Calculated properties

Compound & Space group & Method & Result \\
\hline
Hf3Mo3CN5 & P2/m, #10 & r²SCAN+rVV10 & cell volume V 131.2 Å³; number of formula units Z 1 \\
CdSnO2 & P4mm, #99 & r²SCAN+D3(BJ) & cell volume V (Z = 1) 66.63 Å³ \\